Formula	Symmetry	Theory	Result
BaPb$_2$SrO$_4$	Cmmm	MACE-MPA-0 (machine-learned potential)	cell volume V 303.3 Å³; number of atoms in the cell 16; volume per atom 18.96 Å³
Ti$_2$Pd$_2$GeSi	R3m	SevenNet-l3i5 (machine-learned potential)	volume of the conventional unit cell (hexagonal axes) 624.2 Å³; number of formula units Z 6
WV$_2$Ru$_5$	Fmm2	DFT (PBEsol)	unit cell volume (Z = 4) 436.3 Å³; volume per atom 13.63 Å³
Ga$_2$ScAlO$_6$	R3	MACE-MPA-0 (machine-learned potential)	unit cell volume (hexagonal axes) 302.7 Å³; number of atoms in the cell 30; volume per atom 10.09 Å³
Ga$_2$AlAsSe$_3$	Cm	DFT (r2SCAN)	volume of the conventional unit cell (Z = 2) 344.0 Å³
Bi$_2$S$_3$	R$\bar{3}$m	r2SCAN+D3(BJ)	cell volume (hexagonal axes, 15 atoms) 391.2 Å³; volume per atom 26.08 Å³
W$_2$Si$_3$C$_5$	I$\bar{4}$m2	DFT (PBEsol)	unit cell volume (Z = 2) 227.2 Å³
LaPtP	P$\bar{6}$m2	mBEEF	unit cell volume 62.45 Å³; number of atoms in the cell 3; volume per atom 20.82 Å³
Ba$_4$Au$_4$BiSb$_3$	P$\bar{4}$3m	SevenNet-0 (machine-learned potential)	volume of the unit cell (12 atoms) 405.5 Å³
B2 AlNi	-	AM05	unit cell volume 23.53 Å³; number of atoms in the cell 2
wolframite-type ScTaO$_4$	-	hybrid DFT (HSE06)	cell volume V 139.4 Å³; number of atoms in the cell 12
CaLa2PtAl3Ge2	Amm2	DFT (r2SCAN)	conventional cell volume 395.2 Å³; number of formula units Z 2
CoIn$_2$TiO$_6$	R3	DFT (PBEsol)	cell volume V (hexagonal axes) 339.0 Å³; number of formula units Z 3; volume per atom 11.30 Å³
NaSmTiO$_4$	P4/nmm	DFT (r2SCAN)	volume of the conventional unit cell (Z = 2) 177.1 Å³
Ag$_2$In$_2$GeO$_6$	C2/m	DFT (PBEsol)	cell volume V 320.7 Å³; number of atoms in the cell 22
Si$_2$HCl$_5$	P2$_1$/c	rVV10	conventional cell volume (32 atoms) 812.5 Å³
Be8Sn7SiAs16	I-4	r2SCANh	unit cell volume 1387 Å³; number of atoms in the cell 64
MnCoB2	Amm2	PET-OMat-S (machine-learned potential)	conventional cell volume (8 atoms) 64.09 Å³
half-Heusler YNiBi	F-43m	PET-OMat-S+D3(BJ) (machine-learned potential)	volume of the unit cell (12 atoms) 262.3 Å³; volume per atom 21.86 Å³
Tl$_2$Cd$_2$UO$_6$	C2/m	DFT (r2SCAN)	unit cell volume 383.9 Å³; number of atoms in the cell 22
Mg3Zn2STe4	R3m	PET-OMAD-S (machine-learned potential)	cell volume V (hexagonal axes, 30 atoms) 871.1 Å³
PbSnS$_3$	Cmcm	PET-MAD-S 1.6 (machine-learned potential)	unit cell volume (20 atoms) 475.2 Å³
SrTiPt2Al	I-4m2	PET-MAD-S 1.6 (machine-learned potential)	unit-cell volume (Z = 2) 203.4 Å³
NiBiTe	Pmn2$_1$	r2SCAN+rVV10	unit cell volume 137.8 Å³; number of formula units Z 2
fcc Kr	Fm-3m	rVV10	unit cell volume 169.0 Å³; number of atoms in the cell 4; volume per atom 42.26 Å³
SiSe$_2$	Ibam	HSE06+D3	cell volume 315.1 Å³; number of formula units Z 4
Tl$_2$Mg$_{12}$Cd$_4$InAlSe$_{18}$	Pm	DFT (r2SCAN)	volume of the conventional unit cell 1039 Å³; number of atoms in the cell 38; volume per atom 27.34 Å³
1T-HfS2	P-3m1	MACE-MPA-0+D3(BJ) (machine-learned potential)	volume of the unit cell 64.77 Å³; number of formula units Z 1; volume per atom 21.59 Å³
ZrSe$_2$	C2/m	DFT (PBEsol)	volume of the unit cell (12 atoms) 248.5 Å³
Mg3Rh2AuIn3	P-62m	DFT (r2SCAN)	conventional cell volume 162.5 Å³; number of formula units Z 1; volume per atom 18.06 Å³
In$_5$GaP$_6$	P3m1	PET-OMAD-S (machine-learned potential)	volume of the unit cell (Z = 1) 294.4 Å³; volume per atom 24.53 Å³
Pd$_6$Au$_2$Mg$_3$Cd	I4mm	DFT (r2SCAN)	unit-cell volume 386.6 Å³; number of formula units Z 2